First-principles data

Bi3Ga5O12 (space group Ia-3d) by DFT-r2SCAN → absolute value of the nuclear quadrupole coupling constant of oxygen 3.21 MHz, highest O NQR frequency 0.928 MHz